Formula; Space group; Method; Result; measured
monoclinic SbSeCl9; C2/m, monoclinic; r2SCAN+D4; "density ρ 2.63 g cm⁻³; decomposition energy (negative if stable) 13 meV per atom"; -
CaBe2Zn2P3; R-3m; r²SCAN; "density ρ 3.49 g cm⁻³; crystal binding energy relative to isolated atoms 3.30 eV/atom; total DOS at the Fermi energy 0.343 per eV per atom"; -
tetragonal In2Rh; P4/mmm, tetragonal; r²SCAN; "density ρ 8.71 g cm⁻³; crystal binding energy relative to isolated atoms 3.84 eV/atom; total DOS at the Fermi energy 0.455 per eV per atom"; -
rhombohedral Sc2Se3; R-3, rhombohedral; r²SCAN; "density ρ 4.40 g cm⁻³; decomposition energy (negative if stable) 18 meV per atom; crystal binding energy relative to isolated atoms 5.08 eV/atom"; "Sc2Se3 (Fddd): cohesive energy 4.91 eV per atom (heats of formation); Sc2Se3 (Sc2S3 type, orthorhombic, Fddd): density 4.55 g/cm³ (298 K)"
monoclinic PSI3; P2_1/m, monoclinic; r2SCAN+D4; density ρ 3.89 g cm⁻³; -
rhombohedral Mo3Na4S8; R3m, rhombohedral; LDA; density ρ 4.05 g cm⁻³; -
tetragonal BeFe2; I4/mmm, tetragonal; r²SCAN; "density ρ 6.45 g cm⁻³; decomposition energy (negative if stable) 117 meV per atom; crystal binding energy relative to isolated atoms 4.38 eV/atom; total DOS at the Fermi energy 0.61 per eV per atom"; -
ZrFe4Co; F-43m; r²SCAN; "density ρ 7.72 g cm⁻³; decomposition energy (negative if stable) 143 meV per atom; crystal binding energy relative to isolated atoms 4.89 eV/atom; total DOS at the Fermi energy 0.84 per eV per atom"; -
triclinic Li2(NH3)CN2; P1, triclinic; r2SCAN+D4; density ρ 1.23 g cm⁻³; -
FeCo6Cu; Fm-3m; r²SCAN; "density ρ 8.89 g cm⁻³; decomposition energy (negative if stable) 120 meV per atom; crystal binding energy relative to isolated atoms 4.55 eV/atom; total DOS at the Fermi energy 0.77 per eV per atom"; -
monoclinic Hg13Mn3S4; C2/m, monoclinic; r2SCAN+rVV10; "density ρ 10.73 g cm⁻³; crystal binding energy relative to isolated atoms 1.94 eV/atom; total DOS at the Fermi energy 0.30 per eV per atom"; -
cubic InTi3O; Pm-3m, cubic; GGA-PBE; "density ρ 6.11 g cm⁻³; decomposition energy (negative if stable) 32 meV per atom; crystal binding energy relative to isolated atoms 5.37 eV/atom; total DOS at the Fermi energy 1.15 per eV per atom"; -
antiperovskite PbSr3O; Pm-3m, cubic; r²SCAN; "density ρ 5.85 g cm⁻³; decomposition energy (negative if stable) -46 meV per atom; crystal binding energy relative to isolated atoms 3.88 eV/atom"; -
orthorhombic AuNa2CsO2; Pnnm, orthorhombic; r²SCAN; "density ρ 5.66 g cm⁻³; decomposition energy (negative if stable) -2 meV per atom; crystal binding energy relative to isolated atoms 3.17 eV/atom"; -
K2LaBiSe4; P2/m; r2SCAN+rVV10; "density ρ 4.98 g cm⁻³; decomposition energy (negative if stable) 3 meV per atom; crystal binding energy relative to isolated atoms 3.94 eV/atom"; -
hexagonal Ga2Pd3La; P6/mmm, hexagonal; r²SCAN; "density ρ 9.04 g cm⁻³; crystal binding energy relative to isolated atoms 4.49 eV/atom; total DOS at the Fermi energy 0.46 per eV per atom"; -